With r²SCAN, we obtain for SrAs2P [C2/m] a unit-cell volume of 391.4 Å³ and a number of formula units Z of 4. With SevenNet-l3i5 (machine-learned potential), we obtain for Sr3Hf2PbO9 [P-3m1] a unit cell volume of 219.3 Å³ and a number of formula units Z of 1. With r2SCAN+U, we obtain for Ni3GeV4O16 [P-1] a volume of the conventional unit cell of 271.2 Å³ and a number of atoms in the cell of 24. With optB88-vdW, we obtain for cubic titanium carbide a cell volume V (Z = 4) of 81.65 Å³. Calculations on europium diselenide [I4/mcm] with BLYP yield a unit cell volume (12 atoms) of 338.5 Å³. Calculations on ZnCd7S2Se2Te4 [Pm] with Stillinger-Weber (force field) yield a unit cell volume (16 atoms) of 467.9 Å³. With PBE+D3, we obtain for Zn2SSe [R3m] (remark: doubtful) a unit cell volume (hexagonal axes) of 250.3 Å³, a number of formula units Z of 3 and a volume per atom of 20.86 Å³. Calculations on GaNO4 [I-4] with PBEsol yield a unit-cell volume (Z = 2) of 132.8 Å³. Calculations on B19 TiAu [Pmma] with EAM (force field) yield a unit cell volume of 71.68 Å³, a number of formula units Z of 2 and a volume per atom of 17.92 Å³. Calculations on LaYP2 [R-3m] with r²SCAN yield a cell volume (hexagonal axes) of 304.3 Å³ and a number of formula units Z of 3. With rigid-ion Morse (force field), we obtain for Al2O3 [R3m] a cell volume V (hexagonal axes, Z = 3) of 131.8 Å³. Calculations on W2RuCuAl8 [P312] with PBEsol yield a cell volume V of 175.3 Å³ and a number of atoms in the cell of 12. With WC, we obtain for ZrWSi [P3m1] a unit cell volume (3 atoms) of 53.58 Å³ and a volume per atom of 17.86 Å³. With r²SCAN, we obtain for Ac6PuO12 [R-3] a unit cell volume (hexagonal axes) of 1039 Å³ and a number of formula units Z of 3. With r²SCAN, we obtain for NiRhGaAl [Pmmm] a volume of the unit cell of 50.92 Å³ and a number of atoms in the cell of 4. Calculations on Sr2PdAgN [P4/mmm] with r²SCAN yield a conventional cell volume of 112.5 Å³ and a number of atoms in the cell of 5. Calculations on Te2O3F2 [P-1] with r2SCAN+D3(BJ) yield a volume of the unit cell of 201.3 Å³ and a number of formula units Z of 2. With r²SCAN, we obtain for Nd(HF)(BF4)2F [P21/m] a volume of the conventional unit cell of 337.1 Å³ and a number of formula units Z of 2. With MACE-MPA-0 (machine-learned potential), we obtain for Ni2Zn3Si [Fd-3m] a unit cell volume of 1230 Å³ and a number of atoms in the cell of 96. With r²SCAN, we obtain for Ba2PdZn3Ge4 [P-4m2] a unit cell volume (10 atoms) of 215.4 Å³. Calculations on Ba2CuAu [Amm2] with PBE yield a conventional cell volume (8 atoms) of 270.4 Å³ and a volume per atom of 33.80 Å³. Calculations on K2Ni2CrSe4 [C2/m] with r²SCAN yield a conventional cell volume of 400.5 Å³ and a number of atoms in the cell of 18. Calculations on SrCuIn2Ge [I4mm] with r²SCAN yield a cell volume V of 229.5 Å³ and a number of atoms in the cell of 10. Calculations on CsBiNb2O7 [P4/mmm] with PBEsol yield a unit cell volume (11 atoms) of 169.3 Å³. With r²SCAN, we obtain for Ag5Cu4 [I4/mmm] (remark: doubtful: two programs disagree under PBEsol) a volume of the unit cell of 265.7 Å³, a number of atoms in the cell of 18 and a volume per atom of 14.76 Å³. With r2SCAN+SOC, we obtain for SrAg3 [Pnma] a volume of the unit cell of 376.1 Å³ and a number of formula units Z of 4. With PBEsol, we obtain for PbGe10C3 [Imm2] a conventional cell volume (28 atoms) of 534.5 Å³ and a volume per atom of 19.09 Å³. With MACE-MPA-0 (machine-learned potential), we obtain for B2 NbRu [Pm-3m] a unit cell volume of 32.27 Å³ and a number of atoms in the cell of 2. Calculations on rock-salt rubidium chloride with r²SCAN yield a conventional cell volume of 289.6 Å³ and a number of atoms in the cell of 8. Calculations on BiSO3F [P2_1/m] with SevenNet-l3i5 (machine-learned potential) yield a cell volume of 216.4 Å³ and a number of formula units Z of 2. With r²SCAN, we obtain for LiAgP2S6 [C2/c] a unit cell volume of 842.0 Å³ and a number of formula units Z of 4. With PBEsol, we obtain for Au3In [Pmmn] a unit cell volume of 143.2 Å³, a number of formula units Z of 2 and a volume per atom of 17.90 Å³.